RS-DDH predicts that Sc2SnSiO7 (Cm) has a calculated band gap of 6.91 eV.
WC gives LiSbSr (P6_3/mmc) a calculated band gap of 0.56 eV.
HSE06 gives CsGeI6Sc (F-43m) a calculated band gap of 2.59 eV.
HSE06 predicts that La2AgGaSe5 (Cmc21) has a calculated band gap of 1.57 eV.
LC-ωPBE gives Li6TePo2 (Immm) a calculated band gap of 7.03 eV.
HSE06 gives Ba4La2O12RuSb (C2/m) a calculated band gap of 2.84 eV.
HSE12s gives Ag2AsKO4 (I222) a calculated band gap of 1.91 eV.
HISS+SOC gives BaLa3 (R-3m) a calculated band gap of 0.00 eV.
HSE06 gives AlH5Rb2 (P4/mmm) (same cell size and shape as Cs2AlH5) a calculated band gap of 3.02 eV.
r2SCAN gives NOZr6 (R32) a calculated band gap of 0.00 eV.
r2SCAN gives Sc5NbN4 (C2/m) a calculated band gap of 0.00 eV.
HSE06 gives a film, in (11-20) orientation, of Br6GeTlY (roughly 14 angstroms thick, using the ordered phase's crystallographic axes, outermost bromine atoms replaced by iodine) a calculated band gap of 3.86 eV.
r2SCAN predicts that FeO6Pb2W (Fm-3m) has a calculated band gap of 0.00 eV.
r2SCAN predicts that Mg4Pt2Ag (R-3m) has a calculated band gap of 0.00 eV.
HSE06 gives the (10-10) In2NTi6 surface (P-3m1) (20.4 Å slab) a calculated band gap of 0.00 eV.
HSE06 predicts that chalcopyrite AlCuS2 (I-42d) ((110)-plane biaxial strain: +1.5%) has a calculated band gap of 3.05 eV. In the lab, unstrained AlCuS2 (chalcopyrite, I-42d) shows a band gap of 3.5 eV (direct).